formula & symmetry & functional & remark & result \\
\hline
HP3-silicon disulfide & - & r2SCAN+D3(BJ)-ATM & - & unit-cell volume (Z = 4) 261.0 Å³; volume per atom 21.75 Å³ \\
CuTe2Br & P2_1/c & PET-OMAD-S+D3(BJ) (machine-learned potential) & doubtful: it relaxed to a cell whose proportions differ from the given one's by over 8% & unit cell volume (Z = 4) 393.9 Å³ \\
chalcopyrite silver indium telluride & - & GGA-PBE & - & unit cell volume (Z = 4) 560.9 Å³; volume per atom 35.05 Å³ \\
C4H9NO4Te & Pc & r2SCAN+D4 & - & volume of the unit cell 392.5 Å³; number of atoms in the cell 38 \\
μ-Ta7Co6 & - & SevenNet-0 (machine-learned potential) & - & volume of the unit cell (hexagonal axes, 39 atoms) 562.9 Å³ \\
YCd2AsO6 & R3 & DFT-LDA & - & unit cell volume (hexagonal axes, Z = 3) 354.5 Å³ \\
BaAu2O2 & I4_1/amd & HSE & - & cell volume V (Z = 4) 387.1 Å³ \\
L21 Ni2MnIn & - & r2SCANh & - & cell volume (16 atoms) 224.6 Å³; volume per atom 14.04 Å³ \\
ZrTi2N & P6_3/mmc & r²SCAN & - & cell volume (8 atoms) 120.2 Å³ \\
La2Mg3Co2Al & Cm & r²SCAN & - & unit cell volume (Z = 2) 339.2 Å³ \\
GaGe2As & R3m & r²SCAN & - & cell volume (hexagonal axes, 24 atoms) 548.6 Å³ \\
rock-salt potassium bromide & - & GGA-PBEsol & - & volume of the unit cell (Z = 4) 281.1 Å³ \\
K4Li2TlP3 & Fmm2 & r2SCAN+rVV10 & - & unit cell volume (Z = 4) 1090 Å³ \\
Li2GeAs2 & P2_1/c & r²SCAN & - & volume of the conventional unit cell (Z = 4) 415.8 Å³ \\
C4H16ClI5N8S4 & P21/c & r2SCAN+rVV10 & - & volume of the conventional unit cell 1212 Å³; number of formula units Z 2; volume per atom 15.95 Å³ \\
LiTiCu4 & F-43m & PET-OMAD-S (machine-learned potential) & - & cell volume 308.0 Å³; number of formula units Z 4 \\
CaPbFeNbO6 & R3 & r2SCAN+U & - & cell volume V (hexagonal axes, Z = 6) 743.4 Å³ \\
SrIn2Ga2 & I4/mmm & r²SCAN & - & volume of the conventional unit cell (Z = 2) 246.6 Å³ \\
Sn2CSi & P-4m2 & GGA-PBEsol & - & volume of the conventional unit cell (Z = 1) 84.33 Å³ \\
stannite Cu2MnSnS4 & I-42m & MACE-MPA-0 (machine-learned potential) & - & cell volume V 329.5 Å³; number of atoms in the cell 16 \\
ZrIrSn & P-62c & PBE0 & - & cell volume 341.6 Å³; number of atoms in the cell 18; volume per atom 18.98 Å³ \\
Al5As2Sb3 & R3m & PET-OMat-S (machine-learned potential) & - & volume of the unit cell (hexagonal axes, 30 atoms) 824.7 Å³; volume per atom 27.49 Å³ \\
Ba3SiO3 & I-42m & r²SCAN & - & unit cell volume (28 atoms) 609.3 Å³ \\
copper aluminum diselenide (CuAlSe2) & R-3m & r²SCAN & - & unit cell volume (hexagonal axes, Z = 3) 263.3 Å³; volume per atom 21.94 Å³ \\